DFT results

[HSE06] copper palladium oxide (CuPd₃O₄) in Pmna: conventional cell volume (16 atoms) = 191.7 Å³, volume per atom = 11.98 Å³
[r²SCAN] TbS in Pm-3m: conventional cell volume (Z = 1) = 39.66 Å³
[r²SCAN] strontium gallium oxide (Sr₃Ga₂O₆) in I4/mmm: conventional cell volume (Z = 2) = 299.2 Å³, volume per atom = 13.60 Å³
[HSE06] gallium bismuth oxide (GaBiO₄) in Cmmm: conventional cell volume = 139.9 Å³, number of formula units Z = 2
[r²SCAN] lithium barium tin selenide (Li₂BaSnSe₄) in I4̄2m: conventional cell volume = 437.4 Å³, number of atoms in the cell = 16, volume per atom = 27.34 Å³
[CAM-B3LYP] CsIBr in Cm: conventional cell volume = 692.6 Å³, number of atoms in the cell = 12
[PET-OMat-S (machine-learned potential)] Ga₂Ag₂Mg₂Se₃S₃ in P1: conventional cell volume = 291.6 Å³, number of atoms in the cell = 12
[HISS] Ti₆Sn₂Pt intermetallic in P6̄2m: conventional cell volume (9 atoms) = 159.2 Å³